Simulation summary

* LuSnSbO6 [#149]: G0W0 from r2SCAN (with r2SCAN's spin-orbit coupling added) smallest vertical gap minus band gap by single-shot GW including spin-orbit effects 0.12 eV